Computed values

## K2TaNbO6 (Imm2)
r2SCAN results
unit cell volume: 257.4 Å³
number of atoms in the cell: 20
volume per atom: 12.87 Å³

## chalcopyrite magnesium silicon arsenide
SCAN results
unit cell volume: 372.3 Å³
number of atoms in the cell: 16

## monoclinic Y2NiCrO6 (P21/c)
r2SCAN+U results
unit cell volume (Z = 2): 218.4 Å³
volume per atom: 10.92 Å³

## La2YTiO6 (P3m1)
PBEsol results
unit cell volume: 137.4 Å³
number of formula units Z: 1

## trigonal RbNaSb2O6 (P-31m)
r2SCAN+rVV10 results
unit cell volume: 163.4 Å³
number of formula units Z: 1

## cubic lutetium monosulfide (F-43m)
r2SCAN results
unit cell volume (Z = 4): 207.9 Å³

## trigonal Al2In3Ga3N8 (P3m1)
HSE06 results
unit cell volume (16 atoms): 201.7 Å³

## Na2SrGeBr6 (R3)
r2SCAN+rVV10+SOC results
unit cell volume (hexagonal axes): 925.6 Å³
number of atoms in the cell: 30

## monoclinic ScInAlN3 (Cc)
PET-MAD-S 1.6+D3(BJ) (machine-learned potential) results
unit cell volume (Z = 4): 314.6 Å³
volume per atom: 13.11 Å³

## rhombohedral Mg2AsI (R-3m)
r2SCAN results
unit cell volume (hexagonal axes): 350.6 Å³
number of formula units Z: 3

## tetragonal RuCu3Al4 (P4/mmm)
PBEsol results
unit cell volume (Z = 1): 103.8 Å³

## rhombohedral Mg2In3AlO8 (R-3m)
r2SCAN+rVV10 results
unit cell volume (hexagonal axes, 42 atoms): 498.8 Å³

## tetragonal tantalum tetratelluride (P4/mcc)
PBE results
unit cell volume: 305.8 Å³
number of atoms in the cell: 10
volume per atom: 30.58 Å³

## chalcopyrite cadmium germanium diarsenide
PET-MAD-S 1.6 (machine-learned potential) results
unit cell volume: 404.3 Å³
number of formula units Z: 4
volume per atom: 25.27 Å³

## triclinic InClBr2 (P1)
PET-MAD-S 1.6+D3(BJ) (machine-learned potential) results
unit cell volume: 237.9 Å³
number of atoms in the cell: 8

## monoclinic CaIn2O2 (Cm)
r2SCAN results
unit cell volume: 2683 Å³
number of formula units Z: 32
volume per atom: 16.77 Å³

## Be2AlGaSi2N6 (P1)
HSE06 results
unit cell volume: 109.1 Å³
number of formula units Z: 1

## tetragonal Ag4ZnF6 (P4/mnc)
r2SCAN results
unit cell volume (Z = 2): 304.5 Å³
volume per atom: 13.84 Å³

## orthorhombic Y2Au3Ga (Pmm2)
r2SCAN results
unit cell volume: 127.2 Å³
number of atoms in the cell: 6

## rhombohedral barium metatitanate (R-3)
HSE06 results
unit cell volume (hexagonal axes, 30 atoms): 429.9 Å³

## fcc strontium
PBEsol results
unit cell volume: 207.3 Å³
number of atoms in the cell: 4
volume per atom: 51.84 Å³

## rhombohedral distrontium nitride (R-3m)
rev-vdW-DF2 results
unit cell volume (hexagonal axes, Z = 3): 260.0 Å³

## trigonal WHfTiO6 (P312)
PBEsol results
unit cell volume: 99.28 Å³
number of formula units Z: 1

## cubic CaZrF6 (Fm-3m)
MACE-MPA-0 (machine-learned potential) results
unit cell volume (32 atoms): 646.4 Å³